First-principles data

1. orthorhombic Cu3GeS4 (Pmn2_1, orthorhombic): r2SCAN bulk resistivity times mean free path along the axis where the product is largest 32.9 ×10⁻¹⁶ Ω m²
2. trigonal Pt2CuZn3 intermetallic (P-3m1, trigonal): r2SCAN bulk resistivity times mean free path along the axis where the product is largest 12.8 ×10⁻¹⁶ Ω m²